Task: estimate the r2SCAN result for Ba2PtGa3 in Fmmm.
Answer: CIE L* 82, colour parameter a* -5, b* value 21 and chroma in the CIE L*a*b* colour space 22

Task: estimate the r2SCAN result for Ca2Ni3Si2 in Pmma.
Answer: CIE L* 78, colour parameter a* 3, b* value 4 and chroma in the CIE L*a*b* colour space 5

Q: What does r2SCAN+rVV10 give for La3RuBi in P63/mmc?
A: The CIE L* is 77, the colour parameter a* is 2, the b* value is -1 and the chroma in the CIE L*a*b* colour space is 2.

Q: What does r2SCAN give for Ti2Rh2Zn in Immm?
A: The CIE L* is 76, the colour parameter a* is 0.00, the b* value is -5 and the chroma in the CIE L*a*b* colour space is 5.